Calculated properties

formula  symmetry  functional  remark  result
potassium sodium tungsten chloride KNaWCl6  F-43m  SevenNet-0 (machine-learned potential)  -  conventional cell volume (36 atoms) 976.8 Å³; volume per atom 27.13 Å³
TiSiGe  Pnma  r2SCAN  -  unit cell volume 179.7 Å³; number of formula units Z 4
Mn3Pt2Ni5 intermetallic  Pmmm  PBEsol  -  cell volume 120.7 Å³; number of atoms in the cell 10
lithium nitrate (LiNO3)  R-3c  r2SCAN  -  unit cell volume (hexagonal axes, 30 atoms) 283.3 Å³
SrZrAg2Zn2 intermetallic  P-3m1  GAM  -  volume of the conventional unit cell 141.2 Å³; number of atoms in the cell 6
Ba2ZrTiS6  I4/m  r²SCAN+rVV10  -  unit-cell volume 468.4 Å³; number of formula units Z 2; volume per atom 23.42 Å³
alpha′-NaV2O5  -  LDA  -  volume of the conventional unit cell (Z = 2) 178.9 Å³; volume per atom 11.18 Å³
Ga2AlN2As  P3m1  r2SCAN  -  unit cell volume (Z = 1) 86.29 Å³
CaFeS2O8  C2/m  MACE-MPA-0 (machine-learned potential)  -  volume of the conventional unit cell (Z = 2) 320.4 Å³
cadmium zinc tin oxide CdZnSn2O6  R3  MACE-MPA-0 (machine-learned potential)  -  conventional cell volume (hexagonal axes, 30 atoms) 379.7 Å³; volume per atom 12.66 Å³
In2Al3As3Sb2  Imm2  r2SCAN  -  unit-cell volume 550.0 Å³; number of formula units Z 2; volume per atom 27.50 Å³
RhIrPd  P-3m1  r2SCAN  -  volume of the unit cell (Z = 2) 85.56 Å³
Hg3ZnSeS2Te  Cm  optPBE-vdW  -  volume of the conventional unit cell 460.6 Å³; number of formula units Z 2
Sc8BiSbSe6  Cmmm  PET-OMat-S (machine-learned potential)  -  volume of the conventional unit cell 709.3 Å³; number of atoms in the cell 32; volume per atom 22.16 Å³
chromium indium gallium oxide Cr2InGaO6  Pm  r2SCAN  doubtful: the cells may differ in a second way, such as a distortion that only some of them made, so their differences needn't come from the stated change  volume of the unit cell 108.3 Å³; number of formula units Z 1; volume per atom 10.83 Å³
zirconium titanium silicide ZrTi3Si8  C222  PET-OMAD-S (machine-learned potential)  -  volume of the conventional unit cell 346.3 Å³; number of formula units Z 2